r2SCAN predicts that BeNa2GeCl6 (space group R3, rhombohedral) has a valence band edge slope dE_v/dT at 300 K with fixed lattice parameters of 1.30 meV/K, a zero-point renormalization of the valence band maximum at fixed lattice parameters of 445 meV and a fixed-lattice ΔE_VBM(300 K) of 710 meV. r2SCAN gives ordered In0.25Al0.75N (space group Cm, monoclinic) a valence band edge slope dE_v/dT at 300 K with fixed lattice parameters of 0.20 meV/K, a zero-point renormalization of the valence band maximum at fixed lattice parameters of 168 meV and a fixed-lattice ΔE_VBM(300 K) of 202 meV. r2SCAN gives CdMg2Te3 (space group Cc, monoclinic) a valence band edge slope dE_v/dT at 300 K with fixed lattice parameters of 0.35 meV/K, a zero-point renormalization of the valence band maximum at fixed lattice parameters of 49 meV and a fixed-lattice ΔE_VBM(300 K) of 130 meV. r2SCAN gives ordered Mg0.75Zn0.25O (space group Cm, monoclinic) a temperature coefficient of the conduction band edge at 300 K (fixed lattice) of -0.24 meV/K, a ZPR_c at fixed lattice constants of -146 meV and a conduction band edge shift at 300 K (fixed lattice) of -186 meV.